Q: What does GGA-PBEsol give for AgCr4NiS8 (space group F-43m) (on the lattice of AgCr4NiSe8) (remark: doubtful)?
A: The computed band gap is 0.0 eV.

Q: What does PBE0 give for α-Fe2O3 (space group R-3c)?
A: The computed band gap is 4.2 eV.
Experimentally, it has a band gap of 2.2 eV (α, pure).

Task: estimate the HSE result for UO2(H2AsO4)2·H2O (space group C2/c).
Answer: computed band gap 4.8 eV

Q: What does HSE give for AlGa2PBi2 (space group I-4m2)?
A: The computed band gap is 0.0 eV.

Task: estimate the GGA-PBEsol result for the tantalum cobalt germanide TaCoGe (space group P-43m).
Answer: computed band gap 0.0 eV

Task: estimate the r2SCAN+rVV10 result for La3Ge3Cl2 (space group C2/m).
Answer: computed band gap 0.0 eV

Q: What does DFT-LDA give for calcite-type indium borate (+2% uniaxial strain along [1-100], other dimensions held)?
A: The computed band gap is 2.7 eV.
In experiments on unstrained InBO3 (calcite type, R-3c), the band gap is 5.3 eV (powder).

Task: estimate the HSE result for Cu2CdGeO4 (space group I-42m).
Answer: computed band gap 0.0 eV

Q: What does HISS give for ZnCd3Se2Te2 (space group Amm2)?
A: The computed band gap is 1.7 eV.

Task: estimate the HSE result for ytterbium tantalate (space group C2/c).
Answer: computed band gap 4.6 eV

Q: What does HSEsol give for niobium diphosphide (space group P6/mmm)?
A: The computed band gap is 0.0 eV.

Task: estimate the GW (G0W0@r2SCAN) result for Ta2Nd2O7Cl2 (space group C2/m) (remark: 4f levels left out).
Answer: computed band gap 5.1 eV